First-principles data

With r²SCAN+rVV10, we obtain for the point defect v(N)⁰ in praseodymium aluminum nitride Pr₃AlN (Pm3̄m, cubic) (μ_N at the N-rich limit) a defect formation enthalpy ΔHf of 3.99 eV. With r²SCAN+rVV10, we obtain for the rubidium americium chloride RbAm₂Cl₈ (C2/m, monoclinic) a saturation magnetisation μ_0M_s of 0.45 T and a spin polarization at EF of 100 %. Calculations on Pd2AuO4 (I41/a) with DFT (r2SCAN) yield a main component Vzz of the EFG tensor at O of -13.1 ×10²¹ V/m², a (Vxx − Vyy)/Vzz at the O site of 0.23, an absolute value of eQV_zz/h at the oxygen nucleus of 8.12 MHz and a highest zero-field quadrupole resonance frequency of the O nuclei of 2.41 MHz. Calculations on the Y-Ir-Ga compound Y₂Ir₃Ga (R3̄m, rhombohedral) with DFT (r2SCAN) yield a bulk elastic modulus of 175 GPa. With HISS, we obtain for the strontium zinc arsenide SrZn₂As₂ (P3̄m1, trigonal) a HISS-predicted energy gap of 1.44 eV and a calculated Eg^dir − Eg (HISS) of 0.00 eV. Calculations on the W-Cu compound W₆Cu₇ (R3̄m, rhombohedral) with EAM (force field) yield an atomic volume of 13.8 A^3/atom. Calculations on Ga₇P₆As (Cm, monoclinic) with GW (G₀W₀@HSE06) yield a calculated widest DOS gap near the Fermi level EF of 2.004 eV and a calculated energy gap between occupied and unoccupied states of 2.004 eV. Calculations on the (10-10) surface of TaCrN (P31m) (4.4 Å film) with DFT (r2SCAN) yield a work function of 3.85 eV. Calculations on the sodium barium rhenium oxide NaBa₂ReO₆ (Fm3̄m, cubic) with DFT (r2SCAN) yield a slope of Eg versus pressure of 6.8 meV/GPa, a calculated volume deformation potential of the band gap aV of -0.64 eV, a calculated slope of the minimum direct gap vs. ln(V/V0) of -0.68 eV and a bulk modulus (K) of 93.9 GPa. Calculations on the Ca-Zn-Ga compound CaZn₂Ga₃ (Immm, orthorhombic) with DFT (r2SCAN) yield an average QTAIM atomic volume of Ca of 13.6 Å^3, an average QTAIM atomic volume of Zn of 18.0 Å^3 and an average QTAIM atomic volume of Ga of 20.8 Å^3. Calculations on the Pm3̄m NdHg(100)/Amm2 BaTiO₃(010) interface with r²SCAN+rVV10 yield a minimum interfacial distance of 2.33 Å and a dipole-induced potential shift at the interface of -0.471 eV. With DFT (r2SCAN), we obtain for W4Ir5Ga (P4/mmm) a reflectivity at 450 nm of 56 %, a reflectivity at 550 nm of 56 %, a reflectivity at 633 nm of 57 % and a reflectivity at 650 nm of 57 %.